DFT results

Crystal & Symmetry & Case & Theory & Remark & Result \\
\hline
Zn2CrN3 & Cmc21 & - & r2SCAN & - & magnetization M 0.17 Bohr magnetons per atom \\
monoclinic Ag$_2$Al$_2$TeSe$_3$ & No. 5 & - & r²SCAN+SOC & - & Seebeck coefficient S (undoped, DOS scattering, 900 K) -904 μV/K \\
tetragonal ScNb$_4$C$_4$ (scandium niobium carbide) & No. 87 & (3 1 0) surface, Nb-terminated, with ScNb$_2$C$_4$ beneath & r2SCAN & - & work function 3.62 eV \\
rhombohedral Ge$_3$SiTe$_5$ & No. 166 & - & r²SCAN+rVV10 & - & ΔH$_f$ 0.02 eV per atom \\
cubic Zr-Rh-Pd-Al compound ZrRhPdAl & No. 216 & - & r2SCAN & - & CIELAB lightness 68; CIELAB red-green coordinate a* 3; CIE b* -4; C* 5 \\
orthorhombic ZnCdAs$_4$ (zinc cadmium arsenide) & No. 17 & 2 + 2 superlattice & PET-MAD-S 1.6+D3(BJ) (machine-learned potential) & - & bulk modulus K 48 GPa \\
In$_2$TeSe & - & two-dimensional crystal & LDA & doubtful & ionization potential 5.91 eV \\
monoclinic Gd$_2$GeO$_5$ & No. 14 & U: 5, valence: 3 & r²SCAN+U, with Gd³⁺ and U = 5 eV & - & position of the highest occupied 4f level (r2SCAN+U) -4.8 eV; position of the lowest unoccupied 4f level (r2SCAN+U) 7.0 eV \\
monoclinic TlCeP$_2$S$_7$ & No. 14 & - & r²SCAN+rVV10 & - & magnetization M 0.09 Bohr magnetons per atom \\
cubic Ba$_2$SrWO$_6$ (barium strontium tungsten oxide) & No. 225 & - & r2SCAN & - & average volume per atom 16.0 A^3/atom \\
orthorhombic Sc$_3$As$_2$ (scandium arsenide) & No. 62 & - & r2SCAN & - & square root of the per-axis mean-square displacement (MSD) of Sc at 298 K 0.080 Å; square root of the per-axis mean-square displacement (MSD) of As at 298 K 0.077 Å \\
hexagonal Y-Sc-Al compound YScAl$_6$ & No. 187 & - & r2SCAN & - & 4d orbital population per Y atom (occupied states) 2.6; occupied Y 4d band centre relative to E$_F$ -2.32 eV; 3d orbital population per Sc atom (occupied states) 2.0; occupied Sc 3d band centre relative to E$_F$ -1.84 eV; 3p orbital population per Al atom (occupied states) 2.1; occupied Al 3p band centre relative to E$_F$ -3.39 eV \\